Computed values

Ta3NTe3 (P6_3/m, No. 176) / r2SCAN meta-GGA / volume of the conventional unit cell (Z = 2) 292.0 Å³
Ag3SbO3 (I-43m, No. 217) / DFT (PBEsol) / conventional cell volume (56 atoms) 857.2 Å³
thallium cadmium chromium chloride (TlCdCrCl6) (P312, No. 149) / SevenNet-0 (machine-learned potential) / unit cell volume 265.3 Å³ / number of formula units Z 1 / volume per atom 29.48 Å³
CsAgRuBr3Cl3 (P1, No. 1) / PET-OMat-S (machine-learned potential) / unit cell volume 326.5 Å³ / number of formula units Z 1
indium aluminum phosphide (In2AlP3) (I-4m2, No. 119) / PBE+D3(BJ) / unit cell volume (12 atoms) 285.6 Å³
Ba-Au-Ni-Sn compound BaAuNiSn2 (P4/nmm, No. 129) / SevenNet-l3i5 (machine-learned potential) / unit cell volume 244.2 Å³ / number of atoms in the cell 10
AgNiCo3O8 (R-3m) / r2SCAN meta-GGA / conventional cell volume (hexagonal axes) 446.2 Å³ / number of atoms in the cell 39
PtMo2O8 (C2/c) / HSE06 hybrid DFT / conventional cell volume 530.2 Å³ / number of atoms in the cell 44
LiAgCrO4 (I-4) / DFT (PBE) / volume of the unit cell (14 atoms) 208.6 Å³
indium aluminum selenide (In3AlSe4) (P3m1, No. 156) / r2SCAN meta-GGA / cell volume V 235.8 Å³ / number of formula units Z 1
Hf4Zr4Mo3WIr4 (P-43m, No. 215) / r2SCAN meta-GGA / volume of the conventional unit cell (16 atoms) 283.1 Å³
table salt (NaCl) / SCAN / unit cell volume 176.4 Å³ / number of atoms in the cell 8